Computed values

Calculations on RbBiZn$_{2}$Br$_{8}$ (space group No. 148) with r2SCAN+rVV10 shifted to the HSE06 gap yield a RI (long-wavelength limit) of 2.03, an electronic dielectric constant of 4.12, a refractive index at 589 nm of 2.12, a long-wavelength Δn of 0.011, a birefringence at 589 nm of 0.015 and an Abbe number of 16. Calculations on AgAlSnS4 (space group Imma) with r2SCAN shifted to the HSE06 gap yield a RI (long-wavelength limit) of 2.64, an electronic dielectric constant of 6.98, a refractive index at 589 nm of 2.82, a long-wavelength Δn of 0.039, a birefringence at 589 nm of 0.130 and a photon energy hν at the 1 per micron onset of direct absorption of 1.50 eV.